| Compound | Functional | Remark | Static permittivity of the film's bulk crystal along the normal | Electronic permittivity of the film's bulk crystal along the normal |
|---|---|---|---|---|
| perovskite YScO3(100)/rutile IrO2(100) | r²SCAN+rVV10 | this method missed its lab check | 20.6 | 4.44 |